Computed values

Au3Sn2Te2 (gold tin telluride) [C2/m, monoclinic] by r²SCAN+rVV10 => energy above hull 138 meV/atom, cohesive energy 3.37 eV/atom, states at Fermi level 0.35 per eV per atom, unenhanced Sommerfeld coefficient 5.81 mJ/(mol K²), density 10.18 g/cm³, formation energy with spin-orbit coupling -0.027 eV/atom